* Pb4Hf3TiO12 [Pm]: DFT-HSE06 volume of the conventional unit cell 279.4 Å³, number of formula units Z 1, volume per atom 13.97 Å³
* MgVRu₂ [P4/mmm]: PET-OMat-S (machine-learned potential) volume of the conventional unit cell (Z = 1) 57.46 Å³, volume per atom 14.36 Å³